First-principles data

r2SCAN+D3(BJ) predicts that ZrTeHI (R3m) has a unit cell volume (hexagonal axes, 12 atoms) of 275.2 Å³ and a volume per atom of 22.93 Å³.